Hole carriers in Sc2O2S (P-3m1, #164) was studied in r2SCAN + spin-orbit coupling, where its Seebeck coefficient at 600 K and a carrier concentration of 1e+18 cm⁻³ equals 680 μV/K, its Seebeck coefficient at 600 K and a carrier concentration of 1e+19 cm⁻³ equals 482 μV/K, its Seebeck coefficient at 600 K and a carrier concentration of 1e+20 cm⁻³ equals 286 μV/K and its Seebeck coefficient at 600 K and a carrier concentration of 1e+21 cm⁻³ equals 103 μV/K.